compound  space group  case  theory  remark  result
Br4GePt  No. 2  -  r²SCAN+rVV10  -  total magnetic moment per atom 0.00 Bohr magnetons per atom
C15H10AgN5O4  P21  -  r²SCAN+rVV10  -  silver 4d occupation number per atom 9.8; Ag 4d-band center vs. VBM (occupied states) -2.07 eV; carbon 2p occupation number per atom 2.6; C 2p-band center vs. VBM (occupied states) -5.27 eV; oxygen 2p occupation number per atom 4.5; O 2p-band center vs. VBM (occupied states) -3.91 eV
Ac2SeS2  P-3m1  -  r²SCAN+rVV10  -  closest Ac–S contact distance 2.91 Å; closest Ac–Se contact distance 3.36 Å
Se4SnSr3  No. 25  -  HSE06 with spin–orbit coupling  -  intrinsic σ/τ at 600 K 0.00038 ×10¹⁸ per Ω m s; intrinsic σ/τ at 900 K 0.015 ×10¹⁸ per Ω m s
BePTa2  No. 11  -  r2SCAN  -  formation energy -0.71 eV per atom
AgGaMgTe3  No. 8  -  PBEsol  -  lowest zone-center optical phonon frequency (negative if imaginary) 28.82 1/cm
AsCuNi2O6  No. 146  -  r²SCAN+U  -  E_hull 72 meV atom⁻¹; ρ 6.11 g/cm3
ZrNiCuAl  F-43m  -  EAM (force field)  without LO-TO splitting  highest phonon wavenumber at q = 0 (without LO–TO splitting) 240 1/cm
Cs3H4K  No. 65  -  r²SCAN+rVV10  -  cesium 5p occupation number per atom 6.0; Cs 5p-band center vs. VBM (occupied states) -8.45 eV; potassium 3p occupation number per atom 6.0; K 3p-band center vs. VBM (occupied states) -13.64 eV; hydrogen 1s occupation number per atom 1.6; H 1s-band center vs. VBM (occupied states) -0.75 eV
N4Sr4Zr  No. 2  -  AMSET without the carriers' screening of phonons (r²SCAN's bands fitted to HSE06's, with spin-orbit coupling)  -  AMSET-calculated hole mobility μh at 600 K 1 cm² V⁻¹ s⁻¹; p-type PF_max (AMSET, 600 K) 1.7 μW/(cm K²); AMSET-predicted Seebeck coefficient α at nh = 10¹⁹ cm⁻³ and T = 600 K 478 uV/K; peak p-type ZT at 600 K with an assumed lattice thermal conductivity 0.10; μh (AMSET, 600 K, second-best axis) 1 cm² V⁻¹ s⁻¹; hole POP scattering rate at 600 K (undoped crystal) 458.1 per ps
Au4CaMgY2  No. 166  -  r2SCAN  -  wavelength of the reflectance dip 520 nm; reflectance at the dip minimum 38 %
Mg2PtZr  No. 63  -  r2SCAN  -  closest Mg–Pt contact distance 2.68 Å; closest Zr–Pt contact distance 2.75 Å
AlGaN (87.5% Al)/AlGaN (50% Al) on AlN(0001)  -  -  HSE06 with spin–orbit coupling  -  electron barrier from Al0.875Ga0.125N into Al0.5Ga0.5N -0.565 eV; calculated band gap of Al0.875Ga0.125N 5.327 eV; calculated band gap of Al0.5Ga0.5N 4.367 eV
Au17Ba2  No. 166  -  r2SCAN  -  σ_abs/V for a small spherical nanoparticle in water at λ = 400–700 nm 26 μm²/μm³; σ_abs/V for a small spherical nanoparticle in water at λ = 700–1350 nm 4.0 μm²/μm³
NiAs2O6  P-31m  (0001) surface, ending in half a plane of Ni over 3 O  r²SCAN+U  -  μ_loc (topmost Ni atoms) 1.61 μB
As4Ga3Zn  No. 121  -  r2SCAN  -  interband part of Im ε(ω) at a photon energy of 0.5 eV 2.1; interband part of Im ε(ω) at a photon energy of 0.75 eV 6.4; interband part of Im ε(ω) at a photon energy of 1 eV 7.5; interband part of Im ε(ω) at a photon energy of 1.25 eV 6.3; interband part of Im ε(ω) at a photon energy of 1.5 eV 3.1; interband part of Im ε(ω) at a photon energy of 2 eV 1.3
NiP on 3C-SiC(001)  -  -  r2SCAN  -  interface energy 1.57 J/m²
Cu6Se8VW  No. 216  -  HSE06  -  calculated band gap Eg 1.26 eV
Au2PdTi  No. 59  -  r2SCAN  -  modulus of elasticity in shear 60 GPa; Young's modulus 162 GPa
AgAuCl6  No. 148  -0.5% biaxial strain parallel to (0001)  CHGNet 0.3.0 (machine-learned potential)  -  lowest zone-center optical phonon frequency (negative if imaginary) -96.10 1/cm
cubic perovskite BaO3V  -  double counting: following, bands: r2scan, kelvin: 600  r²SCAN+DMFT at 600 K  -  DMFT magnetic-ion character of the band-edge states (lesser of the two edge values, 0 if there is no gap or a broad band defines it) 0.00 %
alpha-uranyl hydroxide  -  (111)-oriented surface, outermost layer H, subsurface O  r²SCAN+rVV10  -  γ_surf 0.55 J/m²
MnWO3(SeO4)  P21/c  -  HSE06+D3  -  maximum on-site magnetic moment 4.19 μB; spontaneous magnetization 0.00 T; magnetic energy difference ΔE = E_other − EFM (lowest-energy other order) -3 meV per magnetic atom
GeIn3Sc4  No. 25  -  r2SCAN  -  electronic density of states at the Fermi level N(EF) 0.82 per eV per atom